DFT results

Task: estimate the DFT-r2SCAN result for Hf4CoP (P4/mcc).
Answer: L* 75, CIELAB a* 2, CIELAB b* 1 and C* (CIELAB color) 2

Task: estimate the DFT-r2SCAN result for ScZnIn (Imm2).
Answer: per-atom electron population of the occupied In(5p) states 3.0 and barycentre of the filled part of the In 5p band referenced to the Fermi energy -2.76 eV

Task: estimate the DFT-HSE06 result for S on Si's site next to Sn on Si's site in diamond cubic Si (Fd-3m).
Answer: association energy (Fermi energy at the valence band edge, positive if bound) 0.45 eV, association energy (Fermi energy at mid-gap, positive if bound) 0.41 eV, association energy (Fermi energy at the conduction band edge, positive if bound) 0.32 eV and association energy (neutral pair from neutral constituents, positive if bound) 0.32 eV

Q: What does vdW-DF2 give for Ga3Al5N7Sb (P3m1)?
A: The average DOS within approximately ±0.4 eV of the Fermi level is 0.081 states/eV per atom.

Q: What does G0W0@HSE06 give for AlVO₃ (R3c) (start: HSE06)?
A: The bandgap from single-shot GW on top of HSE06 is 3.61 eV, the minimum spin-conserving direct band gap (HSE06+G0W0) is 3.61 eV, the CBM spin splitting ΔE_CBM (G₀W₀/HSE06) is 1.02 eV and the valence band edge spin splitting (HSE06+G0W0) is 2.66 eV.

Task: estimate the HSE06 with r2SCAN's spin-orbit shift result for a PtSSe/WSe₂ heterobilayer.
Answer: theoretical energy gap of WSe₂ 1.720 eV and theoretical energy gap of PtSSe 2.111 eV

Q: What does DFT-r2SCAN give for Ca₂NiGa₇ (P4̄m2)?
A: The imaginary part of the dielectric constant due to interband transitions at 3 eV is 17 and the imaginary part of the dielectric constant due to interband transitions at 5 eV is 7.0.

Task: estimate the DFT-r2SCAN result for VW4Mo (P-3m1).
Answer: B0 293 GPa

Task: estimate the DFT-r2SCAN result for Ti₂VGa₃ (Immm).
Answer: B0 120 GPa

Task: estimate the DFT-r2SCAN result for Na₃PtH₄ (Cmcm) (remark: metallic, and in good metals electrons carry most of the heat).
Answer: B/G 1.77, longitudinal wave velocity 3.40 km/s, shear wave velocity 1.93 km/s, average acoustic velocity 2.15 km/s, Debye temperature TD 264 K and glass limit of κ_lat 0.69 W/m-K

Task: estimate the DFT-HSE06 result for a (101) slab of ZrMnGe₂ (P4/nmm) (slab thickness = 10.4 Å).
Answer: theoretical band gap 0.0 eV

Task: estimate the r2SCAN + SOC result for free carriers (electrons) in lithium dihydrogen arsenate (Pna2₁).
Answer: thermoelectric power at 300 K and a carrier density of 1e+18 cm⁻³ -425 uV/K, thermoelectric power at 300 K and a carrier density of 1e+19 cm⁻³ -232 uV/K and thermoelectric power at 300 K and a carrier density of 1e+20 cm⁻³ -79 uV/K

Task: estimate the r2SCAN+rVV10 result for C₁₂H₄₀As₂Mn₃N₈S₈ (P1̄).
Answer: second-order elastic constant C44 6.0 GPa, second-order elastic constant C55 8.6 GPa, second-order elastic constant C66 7.0 GPa, second-order elastic constant C14 3.1 GPa, second-order elastic constant C15 1.5 GPa and second-order elastic constant C16 0.4 GPa

Task: estimate the DFT-r2SCAN result for Ta₇Fe₃B₈ (P6/mmm).
Answer: real relative permittivity (n² − k²) at 633 nm 2.0 and ε″(633 nm) 21

Q: What does r2SCAN+U give for Ni6Al2O9 (P-31m)?
A: The ρ_calc is 5.84 g/cm^3 and the formation energy ΔEcp relative to the most competing phases is 63 meV/atom.

Task: estimate the r2SCAN with HSE06 band edges result for V on Cu's site in SrCuSF (P4/nmm) (in the growth that favours it most) (remark: further charges may be stable).
Answer: defect formation energy at mid-gap 3.05 eV

Task: estimate the r2SCAN+rVV10 result for Na2ICl (R-3m).
Answer: conduction-band effective mass parallel to the ab plane 0.41 m₀ and me* along c 0.33 m₀

Q: What does AFQMC on cohesion (against r2SCAN) give for CaIrO3-type aluminum(III) oxide?
A: The AFQMC correction to the cohesive energy is -0.01 eV atom⁻¹.

Task: estimate the PBEsol+DMFT result for VRuFe₄ (F4̄3m).
Answer: maximum PM-phase persistent d-shell moment 1.275 μB, largest unscreened (instantaneous) d-shell local moment 2.163 μB and quasiparticle mass renormalisation 2.815

Task: estimate the DFT-PBEsol result for delafossite CuGaO2 (R-3m) (at 7.5 GPa).
Answer: lowest zone-centre optic mode frequency (negative when imaginary) 128.4 cm-1, mean high-frequency relative permittivity 6.131, long-wavelength index of refraction (isotropic average) 2.476 and birefringence n∥ − n⊥ relative to the optic axis -0.335

Q: What does r2SCAN + SOC give for hole carriers in Ba₂CaSi₄B₂O₁₄ (I4̄2m) (remark: The holes are so heavy that they may hop rather than move in bands, which the calculation assumes)?
A: The thermoelectric power at 300 K and a carrier density of 1e+18 cm⁻³ is 778 uV/K, the thermoelectric power at 300 K and a carrier density of 1e+19 cm⁻³ is 580 uV/K, the thermoelectric power at 300 K and a carrier density of 1e+20 cm⁻³ is 382 uV/K and the thermoelectric power at 300 K and a carrier density of 1e+21 cm⁻³ is 194 uV/K.

Task: estimate the DFT-r2SCAN result for TaV₆Al (Amm2).
Answer: d ln M/d ln V 11.0 and incompressibility K 151 GPa

Task: estimate the DFT-r2SCAN result for Ba₃PaF₁₀ (Cmcm).
Answer: Pa local moment 0.79 μB

Q: What does r2SCAN+rVV10 give for La6ZnBi2 (P-62m)?
A: The electronic density of states N(EF) with SO coupling is 0.56 per eV per atom.